Computed values

## Hf₄BN₃ (Pm-3m, #221)
PBEsol results
lowest zone-centre optic mode frequency (negative when imaginary): 150.4 cm^-1
direction-averaged CLTE at 300 K: 6.137 ppm/°C
mean Gruneisen parameter ⟨γ⟩ (300 K): 1.750
heat capacity C_p at 300 K: 157.60 J/(mol K)
entropy at 298.15 K: 168.16 J/(mol K)

## WLuN₃ (P2₁/m, #11)
PBEsol results
lowest zone-centre optic mode frequency (negative when imaginary): 81.77 cm^-1
direction-averaged CLTE at 300 K: 8.356 ppm/°C
mean Gruneisen parameter ⟨γ⟩ (300 K): 0.778
heat capacity C_p at 300 K: 92.35 J/(mol K)
entropy at 298.15 K: 105.30 J/(mol K)